At the PBE level, RbCaGaF6 (space group F-43m, No. 216) shows a total magnetic moment of 0.00 μB/formula unit.
According to r²SCAN, Re2Au5Al2Si2 (space group I4/mmm) has a total magnetization of 0.00 μB per formula unit.
At the rMGGAC level, FeOsAl4 (space group Pmc21, No. 26) (remark: another spin order may be lower) shows a magnetic moment per formula unit of 1.29 μB.
According to r²SCAN, PdPt4S5 (space group Cccm, No. 66) has a total spin moment per formula unit of 0.00 μB.
According to r²SCAN, PuAl2Si2 (space group Imma, No. 74) has a net magnetic moment of 0.00 μB per formula unit.
At the PBE+U level, laihunite (Fe3Si2O8) shows a magnetic moment of 0.00 μB/formula unit.
At the r²SCAN level, ZrTi2Ga (space group Amm2, No. 38) (remark: the magnetic order is undecided) shows a net magnetic moment of 0.66 μB per formula unit.
According to r²SCAN, Mg2GaSbN4 (space group Pmn21) has a total spin moment per formula unit of 0.00 μB.
According to r2SCAN+rVV10, LiYPaSe4 (space group Imma) has a total magnetic moment of 0.00 μB per formula unit.
At the r2SCAN+rVV10 level, cubic perovskite SrTaO3 (space group Pm-3m) shows a total spin moment per formula unit of 0.00 μB.
According to r²SCAN, NbW2Mo8 (space group C2/m, No. 12) has a magnetic moment per formula unit of 0.00 μB.
At the r²SCAN level, Sr2IrCoO6 (space group P-1, No. 2) shows a magnetic moment of 0.00 μB/formula unit.
At the r²SCAN level, TiV2Tc2Co (space group P-3m1, No. 164) shows a magnetic moment of 1.36 μB/formula unit.
According to r2SCAN+U+rVV10, BaSrNiWO6 (space group F-43m, No. 216) has a net moment per formula unit of 0.00 μB.
According to r²SCAN, Mg3Pt6HgGa2 (space group P3) has a total magnetic moment of 0.00 μB/formula unit.
According to r²SCAN, Ba3Sr3AgZn2 (space group P-62m, No. 189) has a magnetic moment of 0.28 μB per formula unit.
According to r2SCAN0, Ca16Zr15TiO48 (space group P-1, No. 2) has a total magnetic moment of 0.00 μB per formula unit.
According to r2SCAN+U, K2FeCr2O8·2H2O (space group P-1, No. 2) has a total magnetization of 4.00 μB per formula unit.
At the r²SCAN level, Mn5N3 (space group I4/mmm, No. 139) shows a net magnetic moment of 0.00 μB per formula unit.
According to r²SCAN, CaMgN (space group R3m, No. 160) has a magnetic moment of 0.00 μB per formula unit.
According to r²SCAN, VHf2NbO8 (space group Cmm2) (remark: another spin order may be lower) has a total spin moment of 2.00 μB/formula unit.
At the r2SCAN+U level, Cu2AlCrO4 (space group P-3m1, No. 164) shows a total magnetic moment of 0.00 μB/formula unit.
At the r²SCAN level, Ba3Al2P4 (space group Pnma, No. 62) shows a magnetic moment of 0.00 μB per formula unit.
At the LDA+U level, lead iron tantalate (Pb2FeTaO6) (space group Pmm2, No. 25) (remark: not the ground state) shows a total spin moment per formula unit of 5.0 μB.